Calculated properties

DFT (r2SCAN) gives CrRh₂Zn [No. 225] a magnetic moment of 0.00 μB per formula unit.
OFR2 predicts that CsCl-type IrZr has a net moment of 0.00 μB/formula unit.
TM gives CrO₆Sb₂ [No. 136] (remark: another spin order may be lower) a total magnetic moment of 2.87 μB/formula unit.
DFT (r2SCAN) gives Ga₆Mg₄Pt₇ [No. 229] a total magnetic moment per formula unit of 0.00 μB.
DFT (r2SCAN) predicts that Si₂V [No. 70] has a net moment of 0.00 μB/formula unit.
PW91 predicts that Mn₂NNi₂ [No. 65] (remark: another spin order may be lower) has a magnetic moment per formula unit of 6.18 μB.
r2SCAN+rVV10 gives CHfInTi [No. 186] a total magnetic moment of 0.00 μB per formula unit.
HSEsol predicts that BaMnP [No. 129] (remark: doubtful: it relaxed to a cell whose proportions differ from the given one's by over 8%; other calculations of this phase find no net moment) has a magnetic moment of 4.01 μB/formula unit.
DFT (PBE) gives Fe₃GaZr₂ [No. 166] a net magnetic moment per formula unit of 3.73 μB.
r2SCAN+rVV10 gives InPd₃Se₂Sn [No. 166] a net magnetic moment of 0.00 μB/formula unit.
DFT (PBE) predicts that F₆PdTi [No. 148] has a net moment of 0.00 μB/formula unit.
DFT (PBEsol) predicts that B₂BiLuO₆ [No. 7] has a magnetic moment of 0.00 μB per formula unit.
r2SCAN+rVV10 predicts that CuNi₂Pt [No. 123] has a magnetic moment of 1.64 μB per formula unit.
DFT (r2SCAN) gives Ba₂LaO₆Os [No. 12] a net magnetic moment per formula unit of 0.00 μB.
DFT (PBEsol) predicts that Na2IrO3 [C2/m] has a magnetic moment of 1.00 μB/formula unit.
DFT (r2SCAN) predicts that Re2RuB [Cmcm] has a total magnetic moment of 0.00 μB/formula unit.
DFT (r2SCAN) predicts that BeCuP [No. 216] has a net moment of 0.00 μB per formula unit.
AM05 gives BiSe₄V [No. 187] (remark: another spin order may be lower) a magnetic moment of 0.82 μB/formula unit.
DFT (r2SCAN) predicts that HfIrGe [Pnma] has a net magnetic moment of 0.00 μB/formula unit.
DFT (r2SCAN) gives Bi₂Pt₃S₂ [No. 199] a total spin moment of 0.00 μB per formula unit.
r2SCAN+U predicts that Am₂CrO₄ [No. 139] has a net magnetic moment of 0.00 μB/formula unit.
r2SCAN+SOC gives Cr₂Ge₂Np [No. 139] (remark: another spin order may be lower) a total magnetic moment of 3.47 μB/formula unit.
PBE+U gives BaFe₂O₉V₂ [No. 36] a total spin moment per formula unit of 0.00 μB.
r2SCAN+rVV10 gives Cu₃PTe₄ [No. 121] a magnetic moment of 0.00 μB per formula unit.